DFT results

At the r2SCAN level, elpasolite K₂NaScF₆ shows a calculated density of 2.88 g/cm³, an E_compound − E_competing phases of -27 meV/atom and a cohesion energy of 4.79 eV atom⁻¹.

At the r²SCAN+rVV10 level, FeCl₂F in Immm shows a calculated density of 3.14 g/cm³ and a cohesion energy of 3.75 eV atom⁻¹.

According to r2SCAN, SrSnN₂ (strontium tin nitride) in R3̄m has a calculated density of 6.73 g/cm³ and an E_compound − E_competing phases of 78 meV/atom.

According to r2SCAN, ZnInF₃ (zinc indium fluoride) in Pm3̄m has a calculated density of 5.65 g/cm³, an E_compound − E_competing phases of 68 meV/atom and a cohesion energy of 3.54 eV atom⁻¹.

According to PBE, Be3B2O3N2 in Pmn21 has a calculated density of 3.16 g/cm³, an E_compound − E_competing phases of 97 meV/atom and a cohesion energy of 6.41 eV atom⁻¹.

At the r2SCAN level, Y₃NiPt intermetallic in R3 shows a calculated density of 7.38 g/cm³, an E_compound − E_competing phases of 49 meV/atom, a cohesion energy of 5.24 eV atom⁻¹ and a DOS at E_F of 1.15 per eV per atom.

According to r2SCAN, Li₃NdAs₂ (lithium neodymium arsenide) in P3̄m1 has a calculated density of 4.70 g/cm³ and an E_compound − E_competing phases of -12 meV/atom.

At the r2SCAN level, V7Fe14Ga3Ge4 in Immm shows a calculated density of 8.12 g/cm³, an E_compound − E_competing phases of 63 meV/atom, a cohesion energy of 4.52 eV atom⁻¹ and a DOS at E_F of 0.44 per eV per atom.

At the r2SCAN level, K₃CoMnS₃ (potassium cobalt manganese sulfide) in Pm shows a calculated density of 2.64 g/cm³, an E_compound − E_competing phases of 214 meV/atom, a cohesion energy of 3.38 eV atom⁻¹ and a DOS at E_F of 0.22 per eV per atom.

According to r²SCAN+U, Rb₂LiTiF₆ (rubidium lithium titanium fluoride) in Fm3̄m has a calculated density of 4.02 g/cm³ and an E_compound − E_competing phases of -22 meV/atom.

According to r2SCAN, Ba2CaAl3Ge3 in P-31m has a calculated density of 4.24 g/cm³, a cohesion energy of 3.71 eV atom⁻¹ and a DOS at E_F of 0.49 per eV per atom.

At the r2SCAN level, Ti₂MoPdCd intermetallic in I4mm shows a calculated density of 8.26 g/cm³, an E_compound − E_competing phases of 2 meV/atom, a cohesion energy of 4.38 eV atom⁻¹ and a DOS at E_F of 0.57 per eV per atom.

According to r2SCAN, PbGeS₃ in P2₁/c has a calculated density of 4.59 g/cm³, an E_compound − E_competing phases of 15 meV/atom and a cohesion energy of 3.64 eV atom⁻¹. In the lab, PbGeS3 (P21/c) shows a density of 5.05 g/cm³ (monoclinic).

At the r²SCAN+rVV10 level, Cs₃AgF₆ (cesium silver fluoride) in I4/mmm shows a calculated density of 4.83 g/cm³ and a cohesion energy of 3.42 eV atom⁻¹.

At the r²SCAN+rVV10 level, Al₂TeSe₄ in I4/m shows a calculated density of 4.56 g/cm³, an E_compound − E_competing phases of -5 meV/atom and a cohesion energy of 3.69 eV atom⁻¹.

According to PBE, AuPO₃ in R32 has a calculated density of 2.67 g/cm³, an E_compound − E_competing phases of 46 meV/atom and a cohesion energy of 4.56 eV atom⁻¹.

At the r²SCAN+rVV10 level, LiMnP (lithium manganese phosphide) in P4/nmm shows a calculated density of 3.30 g/cm³, an E_compound − E_competing phases of -74 meV/atom and a cohesion energy of 3.63 eV atom⁻¹. Experiment gives LiMnP (P4/nmm) a density of 3.05 g/cm³ (LiMnP type, measured density).

At the r2SCAN level, Cs₂MnI₄ (cesium manganese iodide) in P2₁/m shows a calculated density of 3.99 g/cm³, an E_compound − E_competing phases of -9 meV/atom and a cohesion energy of 2.79 eV atom⁻¹.

According to PBE, AlB₂ (aluminum boride) in R3m has a calculated density of 2.86 g/cm³, an E_compound − E_competing phases of 79 meV/atom, a cohesion energy of 5.28 eV atom⁻¹ and a DOS at E_F of 0.15 per eV per atom. Experimentally, AlB2 (P6/mmm) has a density of 3.19 g/cm³ (298 K).

At the r2SCAN level, NdSeF in P4/nmm shows a calculated density of 6.88 g/cm³ and an E_compound − E_competing phases of -10 meV/atom.

According to r²SCAN+U, K₂NiPdF₆ (potassium nickel palladium fluoride) in P4/nbm has a calculated density of 4.24 g/cm³ and an E_compound − E_competing phases of 5 meV/atom.

At the r2SCAN level, AgFe₂O₄ (silver iron oxide) in R3m shows a calculated density of 5.81 g/cm³, an E_compound − E_competing phases of 155 meV/atom and a cohesion energy of 4.47 eV atom⁻¹.

At the r2SCAN level, Fe₂CoB₂ (iron cobalt boride) in P4/mbm shows a calculated density of 7.37 g/cm³, a cohesion energy of 5.52 eV atom⁻¹ and a DOS at E_F of 0.513 per eV per atom.

According to r²SCAN+U+rVV10, TlVI4 in P-1 has a calculated density of 5.82 g/cm³ and an E_compound − E_competing phases of 31 meV/atom.